At the r2SCAN+rVV10 level, a film of TiO2(110) (P42/mnm) on tetragonal NiF2(110), coincidence cell 2 shows a W_sep of 1.91 J/m², a minimum distance across the interface d_min of 1.97 Å and an interfacial dipole shift of -0.718 eV. According to HSE06 + SOC, In0.375Al0.625P/In0.1875Al0.8125As0.5625P0.4375 on GaAs(001) has a conduction-band offset (In0.1875Al0.8125As0.5625P0.4375 minus In0.375Al0.625P) of 0.046 eV, a valence-band offset (In0.375Al0.625P minus In0.1875Al0.8125As0.5625P0.4375) of -0.193 eV, a calculated bandgap of In0.375Al0.625P of 2.141 eV and a calculated bandgap of In0.1875Al0.8125As0.5625P0.4375 of 1.993 eV. At the HSE06 level, monoclinic Nb4CS5 (No. 12) shows a calculated energy band gap of 0.00 eV. At the r2SCAN+rVV10 level, a film of cubic RhSi(111) on hexagonal ZnO(0001)B, coincidence cell 2 (remark: this method failed a lab check: work of separation) shows a W_sep of 2.39 J/m². According to r2SCAN+rVV10, triclinic AgCu3In4Te8 (No. 1) has a shear modulus of elasticity of 19.3 GPa, an elastic modulus (E) of 51.2 GPa, a Poisson's ratio of 0.33, a D_calc of 6.02 g cm⁻³, a hydrostatic bulk modulus of 50.1 GPa and a universal anisotropy index A^U of 0.84. According to r2SCAN, amorphous Co45Fe29P17B9 (remark: a learned potential made the glass) has a material density of 7.56 g cm⁻³. According to r2SCAN, hexagonal Ba3HfIr2O9 (No. 194) has a resistivity–mean free path product along the worst axis of 864 ×10⁻¹⁶ Ω m². According to PET-OMat-S (machine-learned potential), LiCrSe2 (P-3m1) has a ΔEf of -0.85 eV/atom. At the r2SCAN level, orthorhombic FeCo2Al8 (No. 71) shows a density of states at the Fermi level of 0.19 per eV per atom. At the HSE06 level, monoclinic CsZnInP2 (No. 12) shows a calculated energy band gap of 1.59 eV. According to r2SCAN+rVV10, monoclinic C18H14O4S3 (No. 4) has a C 2p electron count per atom (filled states) of 2.9, an occupied C 2p band center relative to the valence band maximum of -4.56 eV, a H 1s electron count per atom (filled states) of 0.7, an occupied H 1s band center relative to the valence band maximum of -5.53 eV, an O 2p electron count per atom (filled states) of 4.8 and an occupied O 2p band center relative to the valence band maximum of -3.49 eV. According to r2SCAN, orthorhombic AgCd2GaS4 (No. 31) has an ω_max of 368 cm-1, a highest Γ-point LO phonon wavenumber of 368 cm-1, a ⟨ωph⟩ of 183 cm-1, a Debye temperature θD from the average phonon frequency of 351 K, a widest phononic band gap of 54 cm-1 and a vibrational energy at 0 K of 34.1 meV per atom.